[r²SCAN] LaOBr [#129]: average on-site force constant of La = 177 N/m, average on-site force constant of O = 135 N/m, average on-site force constant of Br = 51 N/m
[PBEsol] CaZn7O12 [#204], under biaxial strain of +3% in the (001) plane: density of states within about 0.4 eV of the Fermi energy = 0.889 states/eV per atom, strain energy = 9.360 meV atom⁻¹, mean in-plane stress σ∥ (positive = tensile) = 4.704 GPa
[r²SCAN] Y3CrC3 [#63]: dNN(Cr–C) = 1.83 Å, dNN(Y–C) = 2.46 Å
[r2SCAN+U and HSE06] BiNi2FeO6 [#146]: maximum thickness-shear electromechanical coupling coefficient k² = 3.0 %, maximum e31,f of a clamped film = 0.69 C/m2, largest piezoelectric energy harvesting (PEH) figure of merit = 3.6 GPa
[r2SCAN+U] CaV5O7 [#11]: dE_g/dP = -2.4 meV/GPa, calculated slope of Eg versus the natural logarithm of volume = 0.43 eV, calculated derivative of the smallest direct gap with respect to ln V = 0.42 eV, log-log slope of magnetic moment versus volume = 0.25, K = 181 GPa
[HSE06] D03 Fe3Si, Mn-for-Fe substitution (next to 4 Fe and 4 Si), 8.33% Mn doping: density of states within about 0.4 eV of the Fermi energy = 0.317 states/eV per atom, spin polarization ratio near the Fermi energy = -28.72 %, M_tot per cell = 34.12 μ_B, maximum local spin moment = 3.735 μ_B
[r2SCAN with HSE06 band edges] ScAlTeO6 [P-31c], O vacancy (remark: further charges may be stable): zero-phonon transition energy for electron capture by the q = +1 defect = 3.06 eV, lattice relaxation energy for electron capture by the +1 charge state = 1.28 eV, average phonon energy ⟨ħω⟩ for electron trapping at a defect of charge +1 = 66 meV, Huang–Rhys factor (lower bound) for electron capture in the +1 charge state = 19.2, classical barrier for nonradiative electron capture in the +1 charge state = 0.62 eV, PL band maximum ħω_max for radiative capture of a CBM electron in charge state +1 = 1.79 eV
[r²SCAN] K4Sc3US8 [R-3m]: Sc 3d contribution to N(EF) in states per eV per Sc atom = 0.14, U 6d contribution to N(EF) in states per eV per U atom = 0.096, U 5f contribution to N(EF) in states per eV per U atom = 0.58, S 3p contribution to N(EF) in states per eV per S atom = 0.018